Crystal & Symmetry & Functional & Result \\
\hline
coesite (SiO2) & C2/c & Vashishta (force field) & conventional cell volume 566.5 Å³; number of formula units Z 16; volume per atom 11.80 Å³ \\
Co2 Ge2 La1 Si4 Y1 & Amm2 & HSE06 & conventional cell volume 329.8 Å³; number of atoms in the cell 20 \\
Ru & R-3m & GFN1-xTB (tight binding) & conventional cell volume (hexagonal axes) 126.8 Å³; number of atoms in the cell 9 \\
half-Heusler MnPtSn & F-43m & BEEF-vdW & conventional cell volume (Z = 4) 248.5 Å³ \\
Mg1 Te1 & Pnnm & r2SCAN+rVV10 & conventional cell volume 270.1 Å³; number of atoms in the cell 8; volume per atom 33.76 Å³ \\
TaNb3C2P2 & P3m1 & mBEEF & conventional cell volume 106.7 Å³; number of formula units Z 1 \\
Mg2 Sc2 Te5 & P-1 & r2SCAN+rVV10 & conventional cell volume 511.4 Å³; number of atoms in the cell 18 \\
Al1 Mo1 Ti6 & R-3m & r²SCAN & conventional cell volume (hexagonal axes, Z = 3) 405.4 Å³; volume per atom 16.89 Å³ \\
Mg2 Sr1 & I4/mmm & PBE & conventional cell volume 191.5 Å³; number of formula units Z 2 \\
marcasite-type OsP2 & - & optB88-vdW & conventional cell volume (6 atoms) 90.84 Å³; volume per atom 15.14 Å³ \\
hemimorphite (Zn4Si2O7(OH)2·H2O) & - & LAK & conventional cell volume 467.2 Å³; number of atoms in the cell 40 \\
I1 La1 O4 Sb2 & P4/mmm & r²SCAN & conventional cell volume 147.1 Å³; number of atoms in the cell 8 \\
Y2AuCu & Pmc21 & PBEsol & conventional cell volume (Z = 2) 176.4 Å³ \\
Cr1 Ni3 S4 & P-43m & PBEsol & conventional cell volume (Z = 1) 134.7 Å³; volume per atom 16.84 Å³ \\
Li2CoSi3 & P63/mmc & r²SCAN & conventional cell volume (Z = 2) 156.4 Å³ \\
C4H5N3Se5 & P-1 & rVV10 & conventional cell volume (34 atoms) 532.6 Å³ \\
Ca1 O8 Rh4 Zn1 & F-43m & PBE & conventional cell volume 680.3 Å³; number of atoms in the cell 56 \\
Ga1 In1 O6 Sc2 & Cm & PBE & conventional cell volume 263.0 Å³; number of atoms in the cell 20; volume per atom 13.15 Å³ \\
Cd4 S1 Te3 & P-43m & PBEsol & conventional cell volume (8 atoms) 253.2 Å³ \\
Cu3Au-type Ni3Sn & - & PBEsol & conventional cell volume (Z = 1) 49.74 Å³; volume per atom 12.43 Å³ \\
Fe4 Ni1 Pd3 & I4/mmm & PBEsol & conventional cell volume (16 atoms) 201.8 Å³ \\
In1 Mg1 Sc1 Zn1 & Pmmm & PBEsol & conventional cell volume (Z = 1) 78.03 Å³ \\
Gd2 La1 Pb9 & P-3m1 & PBEsol & conventional cell volume (12 atoms) 339.5 Å³ \\
I2 K1 Tl1 & R3m & BEEF-vdW & conventional cell volume (hexagonal axes, Z = 3) 577.1 Å³; volume per atom 48.09 Å³ \\
half-Heusler ZrPdSn & - & LDA & conventional cell volume 244.0 Å³; number of formula units Z 4 \\
Ga2 Se2 Te1 & I41md & r2SCAN+rVV10 & conventional cell volume 566.6 Å³; number of atoms in the cell 20 \\
alpha-NaS & P-62m & SCAN & conventional cell volume (12 atoms) 265.8 Å³ \\
As2 Pt1 & Pbca & r2SCAN+rVV10 & conventional cell volume 437.5 Å³; number of formula units Z 8 \\
Hf4 N7 Ti3 & R-3m & PBEsol & conventional cell volume (hexagonal axes, 42 atoms) 442.6 Å³ \\
Hf1 Sn2 Te6 & P-3m1 & BEEF-vdW & conventional cell volume 309.8 Å³; number of formula units Z 1; volume per atom 34.43 Å³ \\
Ba2 Ir1 Pt1 Sr6 & Fm-3m & r²SCAN & conventional cell volume (40 atoms) 1776 Å³ \\
C2 Nb1 Ta1 & Pmmn & LDA & conventional cell volume 85.99 Å³; number of formula units Z 2 \\